First-principles data

compound	symmetry	functional	remark	ΔH_mix relative to LiOH (Ama2) and LiSH (Ama2) [meV/atom]
monoclinic H4Li4O3S	#6	RPA@r²SCAN	doubtful: the cell and its end members may not have kept one structure	39.14